Calculations on V on Zn's site in Cu2ZnSiTe2S2 [C2] (in the growth that favours it most) with r²SCAN with HSE06 band edges yield a formation energy in the +2 charge state with the Fermi level at the valence band maximum of 0.84 eV, a formation energy in the +1 charge state with the Fermi level at the valence band maximum of 0.43 eV, a formation energy in the 0 charge state with the Fermi level at the valence band maximum of 1.11 eV, a formation energy in the -1 charge state with the Fermi level at the valence band maximum of 2.91 eV, a formation energy in the -2 charge state with the Fermi level at the valence band maximum of 5.04 eV and a formation energy in the -3 charge state with the Fermi level at the valence band maximum of 7.00 eV.